ZrTi3C2Sb2 (P3m1, trigonal) by DFT (r2SCAN) -> V_zz(Zr) 3.59 ×10²¹ V/m², η_Q(Zr) 0.00, abs(C_Q) for Zr 15.3 MHz, max. NQR freq. (Zr) 4.59 MHz
Fm-3m PbSe(111) on R-3c Cr2O3(0001) by r²SCAN+rVV10 -> work of separation (WoS) 0.780 J/m^2, shortest nearest-neighbour distance across the interface 2.52 Å, potential step due to the interface dipole 0.779 eV